DFT results

CsVO2(SeO3) (space group #4) by r²SCAN -> electrons per atom (filled shells, O 2p) 4.8, band centre from the valence band top (filled shells, O 2p) -2.00 eV